First-principles data

Q: What does r²SCAN give for RbPO3 in P21/c?
A: The energy above hull (E_hull) is 0.0 meV atom⁻¹, the E_coh per atom is 4.98 eV atom⁻¹ and the density is 3.29 g/cm^3.

Q: What does r²SCAN give for MgAg2In2 in Pmmn?
A: The ε′(633 nm) is -8.3 and the imaginary part of the dielectric constant at a wavelength of 633 nm is 25.

Task: estimate the r²SCAN result for GdWN3 in P21/m.
Answer: net spin moment 0.00 μB per atom

Q: What does r²SCAN+rVV10 give for CuCd2InSe4 in Cm?
A: The bulk modulus B is 56 GPa.

Task: estimate the DD-RSH-CAM result for a W dopant on a Nb site in Sr4Nb2O9 in P63/m.
Answer: (+1/0) thermodynamic transition level above the valence band edge 5.06 eV, (+1/0) thermodynamic transition level below the conduction band edge 2.07 eV, (0/-1) thermodynamic transition level above the valence band edge 5.54 eV and (0/-1) thermodynamic transition level below the conduction band edge 1.59 eV

Task: estimate the derived from AMSET without the carriers' screening of phonons (r²SCAN's bands fitted to HSE06's, with spin-orbit coupling), and from the phonons' Boltzmann equation (r²SCAN+rVV10) result for ZnInPS in R3m.
Answer: peak p-type ZT at 600 K with the lattice thermal conductivity scaled from 300 K 0.113

Q: What does r²SCAN+rVV10 give for a film of Na (110) on Pd (110), coincidence cell 4?
A: The ideal work of separation (W_sep) is 2.09 J/m², the minimum distance across the interface d_min is 2.72 Å and the ΔΦ (Na relative to Pd) is -1.89 eV.

Measurements on MgSe (zinc blende, F-43m) find a band gap of 4.05 eV (300 K).
Q: What does HSE06 give for MgSe in P42/mnm?
A: The calculated smallest valence-to-conduction band gap at the same k-point is 3.634 eV.